First-principles data

Within DFT (r2SCAN), HfTa₃N₄ [#47] is found to have a formation energy from the elements of -1.23 eV/atom. ordered Mg₀.₅Zn₀.₅S [#115] (bands: hse06, direction: fastest, kelvin: 300, field: 100, length: 50) was studied in ensemble Monte Carlo (on r²SCAN's valleys corrected by HSE06), where its maximum of the electron velocity–field curve equals 1.83 10⁷ cm/s, its field strength at which the electron drift velocity rises to 90% of its maximum equals 89 kV/cm, its electric field at peak electron drift velocity equals 120 kV/cm, its electron velocity roll-off from the peak field Ep to 2E_p equals 25 %, its drift velocity of electrons in an electric field of 100 kV/cm equals 1.76 10⁷ cm/s and its average electron energy at 100 kV/cm equals 0.200 eV. Zn on Mg's site in MgCN2 [P63/mmc] (in the growth that favours it most) was studied in r²SCAN with HSE06 band edges, where its defect formation energy with EF halfway between the VBM and CBM equals 1.75 eV. Within r²SCAN+rVV10, C20H22Br2N2O2 [P-1] is found to have a formation energy from the elements of -0.18 eV/atom. Within hybrid DFT (HSE06), a pair made of nitrogen substituting for oxygen and nitrogen substituting for oxygen in anatase TiO₂ [#141] (remark: the host may rearrange around N_O(+3); a level of N_O–N_O may be missing) is found to have a binding energy of the complex ((N_O–N_O)•• from N_O′ + N_O•••, energy cost of separating the pair) of 3.80 eV. Within DFT (r2SCAN), AcZnIO₆ [#149] is found to have a formation energy from the elements of -1.70 eV/atom. IrInSb [#216] was studied in DFT (r2SCAN), where its iridium 5d density of states at the Fermi energy per eV per iridium atom equals 0.45, its indium 5s density of states at the Fermi energy per eV per indium atom equals 0.067, its indium 5p density of states at the Fermi energy per eV per indium atom equals 0.26, its antimony 5s density of states at the Fermi energy per eV per antimony atom equals 0.055 and its antimony 5p density of states at the Fermi energy per eV per antimony atom equals 0.39. the (010) Ag(AsF₆)F surface [#62] (terminated by 2 F, with AgAsF₃ beneath, from the bulk band edges) was studied in DFT (r2SCAN), where its E_vac − E_CBM equals 8.02 eV. Within PBE0, a vacancy of La next to a vacancy of O in hexagonal La2O3 [P-3m1] is found to have a binding energy of the complex ((V_La–V_O)′ from V_La′′′ + V_O••, energy cost of separating the pair) of 1.40 eV, a binding energy of the complex ((V_La–V_O)′′ from V_La′′′ + V_O•, energy cost of separating the pair) of 0.65 eV and a binding energy of the complex ((V_La–V_O)′′′ from V_La′′′ + V_O×, energy cost of separating the pair) of -0.17 eV. Cs₂LiNiF₆ [#12] was studied in r²SCAN+U shifted to the HSE06 gap, where its n (E ∥ b, λ = 589 nm) equals 1.55, its refractive index at 589 nm for light polarized at 41° to a equals 1.56 and its n(589 nm) at 42° from c equals 1.60. Within hybrid DFT (HSE06), Hf on Ta's site in amorphous Ta2O5 (mean over sites) (remark: this method failed its lab check; a learned potential made the glass) is found to have an acceptor level (0/-) above Ev of 0.93 eV and an acceptor level (0/-) below Ec of 3.96 eV. Within DFT (r2SCAN), FePt₃Ga [#15] is found to have a Fe atomic magnetic moment μ(Fe) of 3.38 μB.